formula & space group & functional & remark & result \\
\hline
In$_3$Ga$_4$N$_7$ (indium gallium nitride) & R3m & PET-OMAD-S (machine-learned potential) & - & cell volume V (hexagonal axes) 551.2 Å³; number of atoms in the cell 42 \\
FeIrPdGa & F-43m & PBEsol & - & cell volume V 217.6 Å³; number of atoms in the cell 16; volume per atom 13.60 Å³ \\
As2 Ga3 Sb1 & I-4m2 & PBE+D4 & - & cell volume V 298.0 Å³; number of formula units Z 2 \\
Li$_2$Au$_3$F$_6$ (lithium gold fluoride) & C2/m & PBE & - & cell volume V 325.2 Å³; number of formula units Z 2 \\
VNbTaO$_6$ (vanadium niobium tantalum oxide) & P4$_2$nm & SevenNet-l3i5 (machine-learned potential) & not the ground state & cell volume V (Z = 2) 217.4 Å³; volume per atom 12.08 Å³ \\
Ir-Be-Ga compound Ir$_3$BeGa$_2$ & P4mm & r²SCAN & - & cell volume V 230.9 Å³; number of formula units Z 3 \\
ScCoC2 & P4/nmm & r²SCAN & - & cell volume V 79.96 Å³; number of atoms in the cell 8; volume per atom 9.995 Å³ \\
HfZrW2Ag2 & Imma & PBEsol & - & cell volume V 423.1 Å³; number of formula units Z 4 \\
Li$_3$ZnNb$_4$O$_{12}$ (lithium zinc niobium oxide) & P1 & r²SCAN & - & cell volume V (20 atoms) 215.0 Å³; volume per atom 10.75 Å³ \\
H4 Ni3 O5 & Pnma & r2SCANh & - & cell volume V (Z = 4) 433.4 Å³ \\
Pu-Pd-Pb compound PuPdPb & P6$_3$/mmc & r²SCAN & - & cell volume V 135.0 Å³; number of atoms in the cell 6 \\
Mn6CoRu & Cmmm & r²SCAN & - & cell volume V (Z = 2) 215.4 Å³ \\